Crystal & Symmetry & System & Functional & Remark & Result & measured \\
\hline
CoN & No. 216 & - & rSCAN & - & volume 9.4 Å³/atom & - \\
thortveitite-type Y₂Si₂O₇ & - & substitutional Ag impurity at the Y site, 16.7% Ag & DD-RSH-CAM & - & computed gap between filled and empty levels 4.386 eV; net spin moment of the cell 2 μB; largest spin moment on one atom 0.990 μB & - \\
wurtz-kesterite Cu₂ZnSiS₄ & - & - & derived from a search for surface states (r2SCAN+rVV10) & - & share of the crystal's semilocal gap that the face keeps 94 % & - \\
Sr₂TaNO₃ & No. 71 & at 8 GPa & DFT-PBEsol & - & hole mass (harmonic mean over directions) 0.316 m_e & - \\
YAlGe & No. 139 & - & DFT (r2SCAN) & - & permittivity at 633 nm (ε1) 1.9; permittivity at 633 nm (ε2) 20 & - \\
MgP2O6 & C2/c & - & hybrid DFT (HSE06) & - & computed least direct gap 7.89 eV & - \\
GeV₂O₆ & No. 2 & - & r2SCAN+U & - & magnetic moment 0.22 μB/atom & - \\
Ag₃Ni₂F₇ & No. 139 & - & r2SCAN+U & - & mean spins with what they induce (Ni) 2 μB & - \\
CoSi & Pnma & (100) surface, 7.9 Å film & r2SCAN+rVV10 & - & work function 4.98 eV & CoSi (P213): work function = 4.87 eV (polycrystal) \\
FePtSb₄ & No. 10 & - & DFT (r2SCAN) & - & field gradient Vzz (Fe) -10.1 ×10²¹ V/m²; field gradient's asymmetry (Fe) 0.57 & - \\
MgMn₂Ni₉ & No. 123 & - & DFT (r2SCAN) & - & wavelength (dip in reflectance) 720 nm; reflectance (dip in reflectance) 55 % & - \\
CeNiB₄ & No. 139 & - & r2SCAN+rVV10 & metallic, and in good metals electrons carry most of the heat & Debye mean of the sound speeds 5.42 km/s; highest sound speed in any direction 8.57 km/s; lowest sound speed in any direction 4.65 km/s; acoustic impedance of a polycrystal 51.9 MRayl; least lattice thermal conductivity at 300 K by Cahill's model 1.54 W/(m K) & - \\